Calculated properties

[PBEsol+DMFT] Ni3AuCu2 (space group P6/mmm, #191): maximum PM-phase persistent d-shell moment = 0.321 Bohr magnetons, instantaneous d-shell moment (maximum over sites) = 1.013 Bohr magnetons, effective mass enhancement = 2.100
[PBEsol+DMFT] MnAg3 (space group I4/mmm, #139), on the lattice of MnPd3: maximum PM-phase persistent d-shell moment = 3.725 Bohr magnetons, instantaneous d-shell moment (maximum over sites) = 3.808 Bohr magnetons